Calculated properties

When AlGa<sub>2</sub>S<sub>3</sub> (space group Cm) is calculated with r2SCAN+D3(BJ), the unit cell volume (24 atoms) is 522.1 Å³ and the volume per atom is 21.75 Å³.
We ran DFT (r2SCAN) on O<sub>13</sub>Pb<sub>4</sub>Sn<sub>2</sub>Ta<sub>2</sub> (space group Imm2) and found that its unit cell volume (42 atoms) is 600.6 Å³.
When K3RbBeP2 (space group R3m) is calculated with r2SCAN+D3(BJ)-ATM, the unit cell volume (hexagonal axes) is 681.3 Å³ and the number of atoms in the cell is 21.
We ran DFT-PBE on L12 ScPt3 (space group Pm-3m) and found that its unit cell volume is 64.24 Å³ and its number of formula units Z is 1.